Within r2SCAN, orthorhombic Cr2Re2O9 [Fdd2, orthorhombic] is found to have a net magnetic moment of 0.00 μB/formula unit.

Within vdW-DF2, tetragonal CsMnSb [P4/nmm, tetragonal] is found to have a net magnetic moment of 0.00 μB/formula unit.

Within r2SCAN, tetragonal Hg2ZnTe3 [I-4m2, tetragonal] is found to have a net magnetic moment of 0.00 μB/formula unit.

NiAs-type TiSb was studied in r2SCAN (remark: the magnetic order is undecided), where its net magnetic moment equals 0.00 μB/formula unit.

Within PBE, α-MnTe (remark: not the ground state) is found to have a net magnetic moment of 4.08 μB/formula unit.

Within PBE+U, tetragonal Rb2MgCoF6 [P4/mmm, tetragonal] is found to have a net magnetic moment of 0.00 μB/formula unit.

Within r2SCAN, hexagonal LaMg2 [P6/mmm, hexagonal] is found to have a net magnetic moment of 0.00 μB/formula unit.

Within r2SCAN, monoclinic KNaO [C2/m, monoclinic] is found to have a net magnetic moment of 0.00 μB/formula unit.

tetragonal La9YAl2N5 [P4/mmm, tetragonal] was studied in r2SCAN, where its net magnetic moment equals 0.00 μB/formula unit.

Mg3WN4 [Pmn21] was studied in r2SCANh, where its net magnetic moment equals 0.00 μB/formula unit.

Within LAK, orthorhombic Ca2BeP2 [Ibam, orthorhombic] is found to have a net magnetic moment of 0.00 μB/formula unit.

Within r2SCAN, Th3P4-type Th3As4 is found to have a net magnetic moment of 0.00 μB/formula unit.

Fe3GaAs2 [R-3m] was studied in r2SCAN (remark: the magnetic order is undecided), where its net magnetic moment equals 7.58 μB/formula unit.

Within v2-sregTM, Ti2FeIr2PdZnGa [I212121] is found to have a net magnetic moment of 0.34 μB/formula unit.

monoclinic Li4Cu5O10 [C2/m, monoclinic] was studied in r2SCAN, where its net magnetic moment equals 0.00 μB/formula unit.

RbSiTe2 [I-42m] was studied in r2SCAN, where its net magnetic moment equals 0.00 μB/formula unit.